| Crystal | Space group | Case | Functional | Remark | Result |
|---|---|---|---|---|---|
| strontium rhodium tantalum oxide (Sr₄RhTaO₈) | Cmmm | missing oxygen atom (v(O)), Wyck. 4i, x/a = 0, y/b = 0.16, z/c = 0 | r2SCAN with HSE06 band edges | further charges may be stable | zero-phonon line energy E_ZPL for capture of an electron by the defect with charge +1 2.04 eV; lattice relaxation energy for electron capture by the +1 charge state 0.79 eV; mean energy of the phonons coupled to electron capture by a center of charge +1 45 meV; Huang–Rhys factor (lower bound) for electron capture in the +1 charge state 17.5; configuration-coordinate crossing-point barrier for electron capture by the +1 charge state 0.50 eV; Eem (radiative e⁻ capture, initial charge +1) 1.26 eV |
| dibarium silicide | Pnma | substitutional phosphorus on the silicon site (P(Si)) | r2SCAN with HSE06 band edges | further charges may be stable | trap level Et − Ev (0/+1) 0.30 eV; trap depth Ec − Et (0/+1) 0.00 eV |